DFT results

| crystal | space group | method | result |
|---|---|---|---|
| VF4 | P21/c | r2SCAN+rVV10 | unit cell volume 120.5 Å³; number of atoms in the cell 10; volume per atom 12.05 Å³ |
| rhombohedral CuGeSbTe | R3m | r2SCAN | unit cell volume (hexagonal axes, Z = 3) 326.3 Å³ |